First-principles data

Task: estimate the PBEsol result for AlIn₅As₃Sb₃ [Amm2, no. 38].
Answer: conventional cell volume (24 atoms) 585.2 Å³ and volume per atom 24.38 Å³